## cubic thallium fluoride in P-43m, no. 215
rev-vdW-DF2 results
volume of the conventional unit cell: 176.4 Å³
number of formula units Z: 4